Computed values

When Ta₃VMn₄ (P4/mmm) is calculated with r²SCAN, the Ta 5d PDOS at E_F (states/eV/Ta atom) is 0.27, the V 3d PDOS at E_F (states/eV/V atom) is 0.28 and the Mn 3d PDOS at E_F (states/eV/Mn atom) is 0.36.

When Ca₃Ag₂Ge₄ (C2/m) is calculated with r²SCAN, the Ca 3d PDOS at E_F (states/eV/Ca atom) is 0.40, the Ag 4d PDOS at E_F (states/eV/Ag atom) is 0.072, the Ge 4s PDOS at E_F (states/eV/Ge atom) is 0.039 and the Ge 4p PDOS at E_F (states/eV/Ge atom) is 0.58.